DFT results

Zr2Co2Pd in P4/mbm
functional: r²SCAN
lightness in the CIE L*a*b* color space: 80
a* value: 0.00
colour coordinate b*: 4
chroma C*: 4

BaIn2Sn4 in Cmmm
functional: r²SCAN
lightness in the CIE L*a*b* color space: 86
a* value: 0.00
colour coordinate b*: -1
chroma C*: 1

ScHfCu2Sn2 in P3m1
functional: r²SCAN
lightness in the CIE L*a*b* color space: 77
a* value: 0.00
colour coordinate b*: 6
chroma C*: 6

ScMg2Rh2 in Cmmm
functional: r²SCAN
lightness in the CIE L*a*b* color space: 79
a* value: 3
colour coordinate b*: 13
chroma C*: 13

BaCuP in P-6m2
functional: r²SCAN
lightness in the CIE L*a*b* color space: 71
a* value: 2
colour coordinate b*: 8
chroma C*: 8

Nb12PtAl3 in Pmmm
functional: r²SCAN
lightness in the CIE L*a*b* color space: 83
a* value: 1
colour coordinate b*: 4
chroma C*: 4

Cs4Au3Tl in Pmm2
functional: r²SCAN
lightness in the CIE L*a*b* color space: 57
a* value: -2
colour coordinate b*: -6
chroma C*: 6

Sr2CoPdN in P4/mmm
functional: r²SCAN
lightness in the CIE L*a*b* color space: 73
a* value: 3
colour coordinate b*: -1
chroma C*: 3

PdSbAs in P213
functional: r²SCAN
lightness in the CIE L*a*b* color space: 82
a* value: 1
colour coordinate b*: 0.00
chroma C*: 1

TiV2Rh in F-43m
functional: r²SCAN
lightness in the CIE L*a*b* color space: 84
a* value: -7
colour coordinate b*: 3
chroma C*: 7

AgOs2O2Br6 in Cm
functional: r2SCAN+rVV10
lightness in the CIE L*a*b* color space: 64
a* value: -2
colour coordinate b*: 3
chroma C*: 4

La6Si2AsI3 in C2/m
functional: r2SCAN+rVV10
lightness in the CIE L*a*b* color space: 58
a* value: 1
colour coordinate b*: -9
chroma C*: 9